Simulation summary

At the r2SCAN+rVV10 level, Bi2OSe2 (space group P4/nmm) shows a unit-cell volume of 238.6 Å³ and a number of atoms in the cell of 10.
According to PET-MAD-S 1.6 (machine-learned potential), CuIn (space group P3m1) (remark: doubtful: it relaxed to a cell whose proportions differ from the given one's by over 8%) has a unit-cell volume of 73.20 Å³ and a number of atoms in the cell of 4.
According to MACE-MPA-0 (machine-learned potential), AlN5Sc4 (space group R-3m) has a unit-cell volume (hexagonal axes) of 326.9 Å³, a number of formula units Z of 3 and a volume per atom of 10.90 Å³.
According to r2SCAN+rVV10, L12 ScIr3 (space group Pm-3m) has a unit-cell volume (Z = 1) of 59.60 Å³.